DFT results

[PBE0] ZnHfO3 in R-3c: cell volume V (hexagonal axes, 30 atoms) = 355.5 Å³
[DFT-HSE06] W2IrCu in I4/mmm: cell volume V (8 atoms) = 114.4 Å³
[DFT-PBEsol] ScPdZn in Cmcm: cell volume V (12 atoms) = 200.1 Å³
[PET-OMat-S (machine-learned potential)] BaCa3O4 in C2/m: cell volume V = 259.3 Å³, number of formula units Z = 2
[PET-OMat-S (machine-learned potential)] tetragonal LiSr₂NS in P4/mmm: cell volume V = 105.1 Å³, number of atoms in the cell = 5
[DFT-r2SCAN] trigonal Co₃PtCu₂ in P3̄m1: cell volume V (24 atoms) = 286.1 Å³, volume per atom = 11.92 Å³
[DFT-r2SCAN] BeGa2Se4 in I-42m: cell volume V = 315.0 Å³, number of atoms in the cell = 14
[DFT-r2SCAN] rhombohedral Nb₃WSe₆ in R3: cell volume V (hexagonal axes) = 619.0 Å³, number of formula units Z = 3
[DFT (LDA)] cubic CsRbNaYCl₆ in F4̄3m: cell volume V = 1112 Å³, number of formula units Z = 4, volume per atom = 27.80 Å³
[DFT-r2SCAN] cubic Zr₆In₂N in Fm3̄m: cell volume V = 730.5 Å³, number of atoms in the cell = 36, volume per atom = 20.29 Å³
[PET-OMat-S (machine-learned potential)] delafossite CuAlO₂ in R3̄m: cell volume V (hexagonal axes) = 122.4 Å³, number of atoms in the cell = 12
[DFT-PBE] tetragonal ScZn₂Ge in P4/mmm: cell volume V (Z = 1) = 67.18 Å³, volume per atom = 16.80 Å³
[DFT-r2SCAN] Sc2Ti2PSb in I4mm: cell volume V = 225.9 Å³, number of atoms in the cell = 12
[DFT-HSE06] tetragonal KPdF₃ in I4/mcm: cell volume V = 310.6 Å³, number of atoms in the cell = 20
[DFT-r2SCAN] In2SeS2 in Cm: cell volume V (20 atoms) = 508.4 Å³, volume per atom = 25.42 Å³
[r²SCAN+rVV10] rhombohedral Ba₂PdSi in R3m: cell volume V (hexagonal axes, Z = 3) = 446.8 Å³, volume per atom = 37.23 Å³
[DFT-PBEsol] orthorhombic MgCrO₄ in Cmcm: cell volume V (Z = 4) = 290.1 Å³
[DFT-r2SCAN] cubic RuO₂ in Pa3̄: cell volume V = 113.7 Å³, number of atoms in the cell = 12, volume per atom = 9.471 Å³
[DFT-r2SCAN] SrGaN in P4/nmm: cell volume V = 112.1 Å³, number of atoms in the cell = 6
[SevenNet-0+D3(BJ) (machine-learned potential)] monoclinic Cd₂HgSeTeS in C2: cell volume V = 708.0 Å³, number of formula units Z = 4
[DFT-HSE06] monoclinic Ta₄NiIr₇ in C2/m: cell volume V (24 atoms) = 356.7 Å³
[r²SCAN+rVV10] tetragonal Li₂ZnSnS₄ in I4̄: cell volume V = 336.2 Å³, number of atoms in the cell = 16
[optB86b-vdW] Heusler Ni₂TaAl: cell volume V = 210.6 Å³, number of formula units Z = 4
[DFT-PBEsol] cubic ThRhAs in P4̄3m: cell volume V (12 atoms) = 263.6 Å³
[DFT-PBE] SnO2 in P6222: cell volume V = 209.1 Å³, number of atoms in the cell = 9
[DFT-PBEsol] tetragonal TiTaGe in I4/mmm: cell volume V = 200.2 Å³, number of formula units Z = 4, volume per atom = 16.68 Å³
[DFT-r2SCAN] triclinic K₃La₂Ta₃O₁₂ in P1: cell volume V = 292.2 Å³, number of atoms in the cell = 20, volume per atom = 14.61 Å³
[HSEsol] cubic Cs₁₆NaAg₇Nd₈Br₄₈ in Fm3̄m: cell volume V = 11610 Å³, number of atoms in the cell = 320
[DFT-r2SCAN] Ta5Au in C2/m: cell volume V (12 atoms) = 214.2 Å³
[r²SCAN+rVV10] triclinic RbSiS₃ in P1̄: cell volume V = 251.7 Å³, number of formula units Z = 2, volume per atom = 25.17 Å³
[rVV10] trigonal Sr₂TeI₂ in P3̄m1: cell volume V = 210.4 Å³, number of atoms in the cell = 5, volume per atom = 42.09 Å³
[r²SCAN+rVV10] Pb3Si5 in Pmm2: cell volume V (Z = 1) = 212.2 Å³